Calculated properties

With r2SCAN+rVV10 with HSE06 band edges, we obtain for a vacancy on the sulfur sublattice in ottemannite S₃Sn₂ [Pnma] (growth environment most conducive to this defect, lattice site 4c (0.28, 0.25, 0.71)) (remark: further charges may be stable) a formation energy with Fermi level in mid gap of 1.22 eV.
Calculations on barium-site potassium in BaCu₆Ge₂S₈ [Pbcm] (under the most favorable growth conditions for the defect) with r2SCAN with HSE06 band edges yield a formation energy with Fermi level in mid gap of -0.22 eV.
With r2SCAN+rVV10 with HSE06 band edges, we obtain for selenium-site nitrogen in Mg₂P₂Se₆ [R3̄] (under the most favorable growth conditions for the defect) a formation energy with Fermi level in mid gap of 1.60 eV.
Calculations on molybdenum-site zirconium in 2H-MoS₂ (under the most favorable growth conditions for the defect) with r2SCAN+rVV10 with HSE06 band edges yield a formation energy with Fermi level in mid gap of 1.26 eV.
With r2SCAN+rVV10 with HSE06 band edges, we obtain for a scandium-on-terbium antisite in Rb₂ScTbTe₄ [P2/m] (under the most favorable growth conditions for the defect) a formation energy with Fermi level in mid gap of -0.08 eV.
With r2SCAN+rVV10 with HSE06 band edges, we obtain for a magnesium-on-zinc antisite in HgMgSe₄Zn₂ [I4̄2m] (under the most favorable growth conditions for the defect) a formation energy with Fermi level in mid gap of 0.01 eV.
Calculations on interstitial Au in Na2AuSb [Cmcm] (in the growth that favours it most) with r2SCAN+rVV10 with HSE06 band edges yield a formation energy with Fermi level in mid gap of 0.72 eV.
Calculations on hydrogen in an interstitial position in defect chalcopyrite Al₂HgSe₄ (under the most favorable growth conditions for the defect) with r2SCAN with HSE06 band edges yield a formation energy with Fermi level in mid gap of 1.03 eV.
Calculations on Tb on Li's site in LiMg2RuH7 [P63/mmc] (in equilibrium with the phases into which the crystal would decompose) with r2SCAN with HSE06 band edges (remark: further charges may be stable) yield a formation energy with Fermi level in mid gap of -0.71 eV.
With r2SCAN+rVV10 with HSE06 band edges, we obtain for cadmium-site lithium in Cd₄SeTe₃ [Pmm2] (1b (0 0.5 0.04), allowed μi giving the lowest defect E_form) (remark: further charges may be stable) a formation energy with Fermi level in mid gap of 0.29 eV.
Calculations on a vacancy on the copper sublattice in chalcopyrite CuInS₂ (under the most favorable growth conditions for the defect) with r2SCAN with HSE06 band edges yield a formation energy with Fermi level in mid gap of 0.26 eV.
Calculations on hydrogen in an interstitial position in AsCa₈I₄P₃ [R3̄m] (under the most favorable growth conditions for the defect) with r2SCAN+rVV10 with HSE06 band edges yield a formation energy with Fermi level in mid gap of 1.10 eV.
Calculations on a vacancy on the phosphorus sublattice in chalcopyrite P₂SnZn [I4̄2d] (under the most favorable growth conditions for the defect) with r2SCAN with HSE06 band edges yield a formation energy with Fermi level in mid gap of 1.48 eV.
With r2SCAN+rVV10 with HSE06 band edges, we obtain for rubidium-site barium in Rb₂S₄SrTh [P2/m] (Wyckoff site 1e at 0.5, 0.5, 0, growth conditions giving the lowest defect formation energy) (remark: further charges may be stable) a formation energy with Fermi level in mid gap of -1.04 eV.
Calculations on hydrogen in an interstitial position in BaGe₄O₉ [P321] (under the most favorable growth conditions for the defect) with r2SCAN with HSE06 band edges (remark: The perfect crystal gains by a distortion that a defect or a carrier set off in another calculation, so it is probably unstable at 0 K, and these numbers are for the undistorted form) yield a formation energy with Fermi level in mid gap of 0.23 eV.
With r2SCAN+rVV10 with HSE06 band edges, we obtain for interstitial K in K4ZnAs2 [R-3m] (in the growth that favours it most) a formation energy with Fermi level in mid gap of -0.53 eV.
With r2SCAN with HSE06 band edges, we obtain for nitrogen in an interstitial position in AsGa (under the most favorable growth conditions for the defect) a formation energy with Fermi level in mid gap of 4.07 eV.
Calculations on Cl on O's site in Li5TaO5 [C2/m] (site 4i at 0.16 0 0.82, in the growth that favours it most) with r2SCAN with HSE06 band edges (remark: further charges may be stable) yield a formation energy with Fermi level in mid gap of 0.49 eV.
With r2SCAN+rVV10 with HSE06 band edges, we obtain for F on Te's site in Ba2YGaTe5 [Cmc21] (site 4a at 0 0.35 0.68, in the growth that favours it most) a formation energy with Fermi level in mid gap of 1.14 eV.
Calculations on oxygen-site nitrogen in CoLa₃O₆S₃W [P6₃/m] (under the most favorable growth conditions for the defect) with r2SCAN with HSE06 band edges (remark: further charges may be stable) yield a formation energy with Fermi level in mid gap of 1.60 eV.
With r2SCAN+rVV10 with HSE06 band edges, we obtain for a vacancy on the carbon sublattice in C₁₈H₃₂CdN₆O₈ [C2] (4c site at fractional coordinates (0.16, 0.72, 0.32), chemical potentials from the compound's predicted decomposition products) (remark: further charges may be stable) a formation energy with Fermi level in mid gap of 0.61 eV.
With r2SCAN with HSE06 band edges, we obtain for C on Sb's site in Y3Au3Sb4 [I-43d] (in the growth that favours it most) (remark: further charges may be stable) a formation energy with Fermi level in mid gap of 4.13 eV.
Calculations on lithium in an interstitial position in NiAs-type MgTe [P6₃/mmc] (under the most favorable growth conditions for the defect) with r2SCAN+rVV10 with HSE06 band edges yield a formation energy with Fermi level in mid gap of 0.08 eV.
Calculations on O vacancy in LaNbO4 [I41/a] (in the growth that favours it most) with r2SCAN with HSE06 band edges yield a formation energy with Fermi level in mid gap of 0.25 eV.